Simulation summary

Compound; Symmetry; Method; Result
Ti2InSi; P4/mmm; TPSS; "volume of the unit cell 65.74 Å³; number of formula units Z 1"
Bi1 Li3 Se3; R3c; r2SCAN+rVV10; cell volume V (hexagonal axes, Z = 6) 943.3 Å³